DFT (LDA) gives tetragonal zircon bismuth vanadium tetraoxide ((001) biaxial strain, ε = +0.75%) a theoretical energy gap of 2.37 eV.

AM05 predicts that Ti6Mo2CuNi3 [I4mm] (remark: doubtful: it includes the strain energy of another functional's geometry) has an enthalpy of mixing ΔH_mix from the P4/mmm end members Ti₃MoCu₂ and Ti₃MoNi₂ of 2.598 meV atom⁻¹.

r2SCAN+rVV10 gives Fe₃Al (100) on LiCoO₂ (10-14) (remark: this method failed a lab check: work of separation) an ideal work of separation (W_sep) of 3.54 J/m2.

r2SCAN with HSE06 band edges gives N on O's site in AgZn2GaO4 [I-42m] (remark: further charges may be stable) a number of unpaired electrons (q = +1) of 0.00 and a number of unpaired electrons (q = 0) of 1.